Simulation summary

Compound & Symmetry & System & Theory & Ir Mössbauer isomer shift with respect to iridium metal [mm/s] \\
\hline
Ga2 Hf1 Ir1 & Cmcm, #63 & Mössbauer signal from 193Ir nuclei & DFT (r2SCAN) & 0.39 \\
Ag1 Ir1 Y4 & F-43m, #216 & Mössbauer signal from 193Ir nuclei & DFT (r2SCAN) & 2.73 \\
Al3 Cu1 Hf1 Ir2 Zr2 & Amm2, #38 & Mössbauer signal from 193Ir nuclei & DFT (r2SCAN) & 1.65 \\
Ir2 Mg3 Sr4 & C2/m, #12 & Mössbauer signal from 193Ir nuclei & DFT (r2SCAN) & 1.35 \\